Simulation summary

Calculations on PtNi4 (I4/m, #87) (biaxial ε_∥ = +1.6%, (001) plane) with PBEsol+DMFT yield a Sommerfeld coefficient γ of 66.85 mJ/(mol K²).
With PBEsol+DMFT, we obtain for a (001)-oriented surface of NbPtAu (Cmcm, #63) (11.6 Å thick) a Sommerfeld coefficient γ of 6.837 mJ/(mol K²).
With PBEsol+DMFT, we obtain for Gd3Co2Zn (P4/mmm, #123) (at the lattice parameters of Lu3Co2Zn) a Sommerfeld coefficient γ of 13.776 mJ/(mol K²).
With PBEsol+DMFT, we obtain for a (110)-oriented surface of La6Co2N (C2/m, #12) (3.7 Å thick) a Sommerfeld coefficient γ of 23.013 mJ/(mol K²).
Calculations on La2CoIrGe2 (P-4m2) with PBEsol+DMFT yield a Sommerfeld coefficient γ of 22.272 mJ/(mol K²).
With PBEsol+DMFT, we obtain for CoNiAs (P-62m, #189) a Sommerfeld coefficient γ of 8.094 mJ/(mol K²).
Calculations on a (110)-oriented surface of L21 NbCo2Ga (4.2 Å thick) with PBEsol+DMFT yield a Sommerfeld coefficient γ of 12.472 mJ/(mol K²).
Calculations on Ag2NiSnS4 (I-4) with PBEsol+DMFT yield a Sommerfeld coefficient γ of 30.256 mJ/(mol K²).
With PBEsol+DMFT, we obtain for MoPt3 (P63/mmc, #194) a Sommerfeld coefficient γ of 8.340 mJ/(mol K²).
With PBEsol+DMFT, we obtain for HfRuGa2 (Cmcm) a Sommerfeld coefficient γ of 7.052 mJ/(mol K²).
With PBEsol+DMFT, we obtain for LaCo2SbAs (Fmm2, #42) a Sommerfeld coefficient γ of 42.180 mJ/(mol K²).
Calculations on a (110) surface slab of Co4Ni (approx. thickness: 8 Å, orientation: {210} (parent cubic basis), substitution: Cu for outermost Co) with PBEsol+DMFT yield a Sommerfeld coefficient γ of 89.55 mJ/(mol K²).
Calculations on ZrNbGa (I4/mmm, #139) with PBEsol+DMFT yield a Sommerfeld coefficient γ of 7.068 mJ/(mol K²).
With PBEsol+DMFT, we obtain for PdPtAg2 (F222) a Sommerfeld coefficient γ of 3.644 mJ/(mol K²).
With PBEsol+DMFT, we obtain for WTaRu6 (P-6m2, #187) a Sommerfeld coefficient γ of 31.240 mJ/(mol K²).
Calculations on a (010)-oriented surface of Ti6O (Cmmm, #65) (8.1 Å thick) with PBEsol+DMFT yield a Sommerfeld coefficient γ of 37.905 mJ/(mol K²).